Computed values

Zr3O3N2 (Cmc21, orthorhombic), for T = 600 K by DFT (r2SCAN) => lattice thermal conductivity 4.8 W/(m K), isotopically pure lattice thermal conductivity 4.8 W/(m K), lattice thermal conductivity in 100 nm grains 3.7 W/(m K), lattice thermal diffusivity 1.8 mm²/s, isochoric heat capacity 2.66 MJ/(m³ K), heat capacity weighted anharmonic linewidth percent of frequency 4.3
CrB-type scandium monosilicide, (010) surface plane, top layer Sc, then Si by DFT (r2SCAN) => tensile surface stress averaged over directions 0.9 N/m
Y4Ir3Au (P4/mmm), +3% uniaxial strain along [100], other dimensions held by TM (remark: doubtful) => density of states within about 0.2 eV of the Fermi level 0.487 states/eV per atom
LaCu4Zn (F-43m, cubic) by DFT (r2SCAN) => volume 16 Å³ per atom